Calculated properties

When B<sub>2</sub>AsP (I-42d, tetragonal) is calculated with HSE06+SOC, the undoped conductivity over relaxation time (900 K) is 0.00013 ×10¹⁸ per Ω m s. When Ag2GeO3 (Cmc21) is calculated with r2SCAN+SOC (remark: The undoped crystal's own electrons and holes change the coefficient by 10 μV/K or more up to 10¹⁸ per cm³ at 300 K, up to 10²⁰ at 600 K and up to 10²⁰ at 900 K, and the second set's often at heavier doping and lower temperature too. Those values, of which some even have their sign reversed, hang on the gap, and on giving electrons and holes the same relaxation time. r2SCAN usually makes a gap too narrow. HSE06 gives these bands a gap of 1.18 eV), the undoped conductivity over relaxation time (c, 300 K) is 0.026 ×10¹⁸ per Ω m s, the undoped conductivity over relaxation time (c, 600 K) is 0.69 ×10¹⁸ per Ω m s and the undoped conductivity over relaxation time (c, 900 K) is 2.5 ×10¹⁸ per Ω m s. We ran r2SCAN+SOC on La2Ag2O2SeS (P4mm) and found that its undoped conductivity over relaxation time (a, 900 K) is 0.00019 ×10¹⁸ per Ω m s and its undoped conductivity over relaxation time (c, 900 K) is 0.00012 ×10¹⁸ per Ω m s. When CdAg<sub>2</sub>SiTe<sub>3</sub>Se (Cm, monoclinic) is calculated with r2SCAN+SOC (remark: The undoped crystal's own electrons and holes change the coefficient by 10 μV/K or more up to 10¹⁸ per cm³ at 600 K and up to 10¹⁹ at 900 K, and the second set's often at heavier doping and lower temperature too. Those values hang on the gap, and on giving electrons and holes the same relaxation time. r2SCAN usually makes a gap too narrow. HSE06 gives these bands a gap of 1.01 eV), the undoped conductivity over relaxation time (best conducting, 300 K) is 1.2e-05 ×10¹⁸ per Ω m s, the undoped conductivity over relaxation time (best conducting, 600 K) is 0.012 ×10¹⁸ per Ω m s, the undoped conductivity over relaxation time (best conducting, 900 K) is 0.17 ×10¹⁸ per Ω m s, the undoped conductivity over relaxation time (second, 300 K) is 8.1e-06 ×10¹⁸ per Ω m s, the undoped conductivity over relaxation time (second, 600 K) is 0.0091 ×10¹⁸ per Ω m s and the undoped conductivity over relaxation time (second, 900 K) is 0.12 ×10¹⁸ per Ω m s.